* C1 Hf1 N1 Ti1 in P4/mmm: PET-OMAD-S (machine-learned potential) formation energy per atom -1.49 eV atom⁻¹
* Ge1 Mg2 N4 Si1 in Pmn2₁: DFT-r2SCAN average Mg Bader charge 1.70 e, average Ge Bader charge 2.06 e, average Si Bader charge 3.15 e, average N Bader charge -2.15 e
* sodium praseodymium oxide (NaPrO₂) in I4₁/amd, V_{Na}, at the defect's most favorable μ limit: r2SCAN with HSE06 band edges (remark: further charges may be stable) E_form at the VBM (q = +1) 2.12 eV, E_form at the VBM (q = 0) 1.99 eV, E_form at the VBM (q = -1) 2.69 eV
* Cl1 F3 in Pnma: the Bethe-Salpeter equation for an X-ray absorption spectrum (on r2SCAN's bands) X-ray absorption cross section at the first maximum of the chlorine K edge from the Bethe–Salpeter equation 0.62 Mb
* yttrium iridium aluminum germanide (Y₂IrAl₄Ge₂) in I4/mmm: DFT-r2SCAN compression modulus 101 GPa
* Ti-Mo-Ru-Ni compound TiMoRu₃Ni₃ in P4mm: PET-OMat-S (machine-learned potential) (remark: without LO-TO splitting) highest-frequency Γ mode without LO–TO splitting 243 1/cm
* silver neptunium fluoride (Ag₃NpF₈) in I4/mmm: DFT-r2SCAN magnitude of the Ag spin magnetic moment with spin-orbit coupling 0.12 μB, magnitude of the Np spin magnetic moment with spin-orbit coupling 2.14 μB, net spin moment with SOC 1.92 μB per formula unit
* As1 Cs5 I3 K1 in P1, treated as non-magnetic: DFT-r2SCAN formation energy per atom -1.17 eV atom⁻¹
* C2 O4 Tl2 in Pbam: r2SCAN+rVV10 magnetization M 0.00 μ_B/atom
* KRuO4 in I41/a: DFT-r2SCAN E above hull 0.0 meV atom⁻¹, cohesive energy 4.31 eV atom⁻¹, density 3.37 g cm⁻³ [measured: density = 3.32 g/cm³]
* europium yttrium telluride (EuY₂Te₄) in P2/m: r2SCAN+rVV10 europium 5d density of states at the Fermi energy per eV per europium atom 0.008, europium 4f density of states at the Fermi energy per eV per europium atom 1.04, yttrium 4d density of states at the Fermi energy per eV per yttrium atom 0.011, tellurium 5s density of states at the Fermi energy per eV per tellurium atom 0.00, tellurium 5p density of states at the Fermi energy per eV per tellurium atom 0.007
* monolayer SnSe₂ stacked on monolayer Mo₀.₅W₀.₅Te₂: r2SCAN+rVV10 with HSE06 band edges (remark: unreliable, as it has next to no gap) Ec(SnSe₂) - Ec(Mo₀.₅W₀.₅Te₂) -1.083 eV
* Ag-Au-Zn compound AgAu₅Zn₄ in P4/mmm: DFT-r2SCAN spectral position of the reflectivity minimum 470 nm, reflectivity at the dip 63 %
* Ti-Ag-Zn-Al compound TiAgZnAl in Pmmm: PET-OMat-S (machine-learned potential) min. optical phonon freq. at Γ (imag. as negative) 97.42 1/cm
* In4AlP5 in Imm2: mBEEF (remark: doubtful: the cell isn't fully relaxed) mean atomic volume 24.6 Å3/atom
* amorphous Fe64Co18B10Ta8: DFT-r2SCAN (remark: a learned potential made the glass) density 8.86 g cm⁻³
* Co1 Nd2 O14 S2 Te2 (010) surface in P1̄, outermost layer O, subsurface O and O, from the bulk band edges: r2SCAN+U (remark: 4f levels left out) conduction band minimum below the vacuum level 3.21 eV
* Bi1 Br1 Cl4 in C2/c: r2SCAN shifted to the HSE06 gap+SOC nb(589 nm) 2.00, refractive index at 589 nm for light polarized at 43° to a 2.00, principal index of refraction at λ = 589 nm with vibration direction 46° from c 2.56
* Nb-In-Bi compound Nb₃InBi in I4mm: r2SCAN+rVV10 formation energy per atom 0.04 eV atom⁻¹
* Bi₂Pt₂O₇ pyrochlore, Zr_{Bi}: DFT-HSE06 (remark: further charges may be stable) transition level ε(+/0) measured from the VBM 1.70 eV, transition level ε(+/0) measured down from the CBM 0.39 eV
* Ni5As in Cmmm: DFT-r2SCAN nickel 3d density of states at the Fermi energy per eV per nickel atom 1.13, arsenic 4s density of states at the Fermi energy per eV per arsenic atom 0.072, arsenic 4p density of states at the Fermi energy per eV per arsenic atom 0.30
* Ta5Mo in Cmmm: PET-OMAD-S (machine-learned potential) mean atomic volume 17.2 Å3/atom
* Ac3BiO in Pm-3m, (110) surface: r2SCAN+rVV10 (remark: perhaps lowered by a distortion) surface energy γ 0.63 J/m^2
* silver cadmium gallium oxide (AgCd₂GaO₄) in C2: DFT-r2SCAN energy at which optical absorption first reaches 10 per micrometre 2.377 eV, reflectance at 589 nm 13.39 %, refractive index at 589 nm 2.039, optical extinction coefficient at a wavelength of 589 nm 0.425, refractive index at 193 nm 1.856, optical extinction coefficient at a wavelength of 193 nm 0.632